ZrPd7 (space group I4/mmm) by r²SCAN → ΔEf -0.47 eV per atom